Computed values

r²SCAN predicts that Ca6AsN2Br3 in C2/m has a convex hull distance ΔE_hull of 44 meV per atom, a cohesion energy of 4.06 eV atom⁻¹ and a density of 3.52 g/cm^3. r²SCAN gives Ir7Rh2Y3 in R-3m an interband part of Im ε(ω) at a photon energy of 3 eV of 19 and an interband part of Im ε(ω) at a photon energy of 5 eV of 6.6. r²SCAN gives C3NO4Sc8 in R-3m a spectral width of the hyperbolic regime of 0.00 eV and a mean imaginary dielectric constant ε₂ due to interband transitions at wavelengths of 800 to 2500 nm of 0.40. r²SCAN gives BGe2Pt8 in C2/m an unscreened Drude plasma energy of 3.58 eV, a lowest of the three principal unscreened plasma energies of 3.20 eV, a localized surface plasmon resonance quality factor −ε1/ε2 at 633 nm of 0.15, a solar absorptance of an opaque sample of 39 %, a VLT (10 nm film) of 23 % and a spectral width of the hyperbolic regime of 0.00 eV. r²SCAN+rVV10 predicts that AcRbS4V in P2_1/m has a nearest-neighbour V–S distance of 2.18 Å, a nearest-neighbour Ac–S distance of 3.01 Å and a nearest-neighbour Rb–S distance of 3.42 Å. r²SCAN+rVV10 gives C12H12N4O4Zn in P-1 a shear modulus μ of 4.2 GPa, an elastic modulus of 11.3 GPa, a Poisson ratio (ν) of 0.36, a density of 1.74 g/cm^3, a bulk modulus −V(∂P/∂V) of 12.2 GPa and an elastic anisotropy index Aᵁ of 4.2. HSE predicts that In2O8Rh3 in C2/m has a calculated band gap of 0.6 eV. WC gives CsHMoO9Sb2 in P2_1/c a calculated band gap of 2.4 eV.